Calculated properties

Q: What does r2SCAN+U give for TlFeO3 in Pnma?
A: The largest spin moment within a sphere is 3.96 μB, the mean spin splitting in the top 1 eV of filled states is 0.022 eV, the mean spin splitting in the bottom 1 eV of empty states is 0.013 eV and the best other order less best altermagnet is 23 meV per magnetic atom.